{"formula": "Mg2 S2 Se1 Zn1", "sg": "Cmc2_1, #36", "xc": "DFT (r2SCAN)", "vibrational contribution to the free energy at 50 K [meV atom⁻¹]": 40, "vibrational contribution to the free energy at 100 K [meV atom⁻¹]": 37, "vibrational contribution to the free energy at 200 K [meV atom⁻¹]": 21, "vibrational contribution to the free energy at 298 K [meV atom⁻¹]": -4, "vibrational contribution to the free energy at 600 K [meV atom⁻¹]": -123, "vibrational contribution to the free energy at 1000 K [meV atom⁻¹]": -340}
{"formula": "I2 O15 S4", "sg": "P1, #1", "case": "mobile holes (h⁺)", "xc": "r2SCAN with spin–orbit coupling", "remark": "The holes are so heavy that they may hop rather than move in bands, which the calculation assumes", "Seebeck coefficient at room temperature and a carrier concentration of 1e+18 cm⁻³ [μV K⁻¹]": 645, "Seebeck coefficient at room temperature and a carrier concentration of 1e+19 cm⁻³ [μV K⁻¹]": 447, "Seebeck coefficient at room temperature and a carrier concentration of 1e+20 cm⁻³ [μV K⁻¹]": 252, "Seebeck coefficient at room temperature and a carrier concentration of 1e+21 cm⁻³ [μV K⁻¹]": 80}